Computed values

SiAs (silicon arsenide) (space group C2/m) (treated as non-magnetic) was studied in r2SCAN+rVV10, where its density equals 3.66 g/cm³ and its cohesive energy equals 4.03 eV/atom. Ag2CdSiSe4 (space group Pmn2_1) was studied in r²SCAN, where its density equals 5.44 g/cm³, its energy above competing phases equals 3 meV/atom and its cohesive energy equals 3.15 eV/atom. Experimentally, UO3 (monoclinic) has a density of 8.017 g/cm³. UO3 (space group C2/c) was studied in r²SCAN, where its density equals 8.88 g/cm³, its energy above competing phases equals 37 meV/atom and its cohesive energy equals 6.70 eV/atom. Mg2AuAlSe4 (space group I-42m) was studied in r2SCAN+rVV10, where its density equals 4.90 g/cm³. La6Co2Ag (space group Immm) was studied in r²SCAN, where its density equals 6.87 g/cm³. Cd2Si2PAs3 (space group C2) (P1 order with 67% unlike pairs) was studied in r²SCAN, where its density equals 4.795 g/cm³ and its mean distance to the nearest neighbour equals 2.378 Å. Within r²SCAN, ZrS (space group P4/nmm) is found to have a density of 5.68 g/cm³, an energy above competing phases of 197 meV/atom, a cohesive energy of 5.99 eV/atom and a states at Fermi level of 0.67 per eV per atom. K2Zn2ZrOS4 (space group C2/m) was studied in r²SCAN, where its density equals 3.50 g/cm³ and its cohesive energy equals 4.03 eV/atom. Within r2SCAN+U, InVO3 (space group C2) is found to have a density of 6.05 g/cm³ and an energy above competing phases of 30 meV/atom. Na2Ca5Si4S8 (space group P-3m1) was studied in r2SCAN+rVV10, where its density equals 2.39 g/cm³, its energy above competing phases equals 129 meV/atom and its cohesive energy equals 4.57 eV/atom. Within r²SCAN, Ni2CuIn6 (space group I4/mmm) is found to have a density of 8.07 g/cm³, an energy above competing phases of 2 meV/atom, a cohesive energy of 3.22 eV/atom and a states at Fermi level of 0.37 per eV per atom. Within r²SCAN, CuNi2Te4 (space group Fd-3m) is found to have a density of 7.28 g/cm³, a cohesive energy of 3.37 eV/atom and a states at Fermi level of 0.51 per eV per atom. Within r2SCAN+rVV10, InSnBi (space group F-43m) (remark: elastically unstable) is found to have a density of 7.43 g/cm³. Ni2Be3Si (space group P3m1) was studied in r²SCAN, where its density equals 5.17 g/cm³, its energy above competing phases equals 64 meV/atom, its cohesive energy equals 4.55 eV/atom and its states at Fermi level equals 0.24 per eV per atom. ThCo2Sn2 (space group P4/nmm) was studied in r²SCAN, where its density equals 9.78 g/cm³, its cohesive energy equals 4.61 eV/atom and its states at Fermi level equals 0.58 per eV per atom. Measurements on GaP (F-43m) find a density of 4130 kg/m³, or 4.13 g/cm³ (cubic -43m) and a cohesive energy of 3.677 eV per atom (sphalerite, atomization enthalpy at 298 K, emf). Within r²SCAN, zinc-blende gallium phosphide (space group F-43m) is found to have a density of 4.13 g/cm³, an energy above competing phases of -459 meV/atom and a cohesive energy of 3.64 eV/atom. Sr2Cu2Al (space group Immm) was studied in r²SCAN, where its density equals 4.37 g/cm³, its energy above competing phases equals 60 meV/atom, its cohesive energy equals 3.14 eV/atom and its states at Fermi level equals 0.55 per eV per atom. Within r²SCAN, V5Si (space group Cmmm) is found to have a density of 6.012 g/cm³, a mean distance to the nearest neighbour of 2.536 Å, a lattice constant a of 4.076 Å, a lattice constant b of 12.28 Å, a lattice constant c of 3.120 Å and a mean distance from the Si site to its 14 nearest neighbours of 2.731 Å. La2Th3 (space group Immm) was studied in r2SCAN+rVV10, where its density equals 9.85 g/cm³, its energy above competing phases equals 25 meV/atom, its cohesive energy equals 5.48 eV/atom and its states at Fermi level equals 1.34 per eV per atom. Zr2PtCo3Si2Ge2 (space group Pmm2) (superlattice period 1 + 1) was studied in r²SCAN, where its density equals 8.685 g/cm³, its mean distance to the nearest neighbour equals 2.393 Å, its lattice constant a equals 3.884 Å, its lattice constant b equals 3.895 Å, its lattice constant c equals 9.551 Å and its mean distance from Si to its 4 nearest neighbours equals 2.290 Å. Within r2SCAN+rVV10, non-crystalline Si0.62Ca0.38O1.411N0.14 (remark: a learned potential made the glass) is found to have a density of 2.784 g/cm³, a Young's modulus of 81.251 GPa, a mean coordination of the cations of 4.811, a mean bond length of 2.013 Å and a formation energy of -2.956 eV/atom. Within r2SCAN+rVV10, melt-quenched amorphous Al26.2Si9.9B1.9O62 (remark: a learned potential made the glass) is found to have a density of 2.841 g/cm³, a Young's modulus of 121.384 GPa, a mean coordination of the cations of 4.282, a mean bond length of 1.745 Å and a formation energy of -3.074 eV/atom. As measured, unstrained ZrN (Fm-3m) has a density of 7290 kg/m³ (theoretical pore-free density). Within r²SCAN, B1 zirconium nitride (ε_[001] = -2.4%, uniaxial) is found to have a density of 7.361 g/cm³, a mean distance to the nearest neighbour of 2.238 Å, a shortest distance from Zr to its first shell of neighbours of 2.238 Å, a longest distance from Zr to its first shell of neighbours of 2.303 Å and a mean transverse strain of 0.431 %. Within optB86b-vdW, CuGeSbS4 (space group R3c) is found to have a density of 3.73 g/cm³.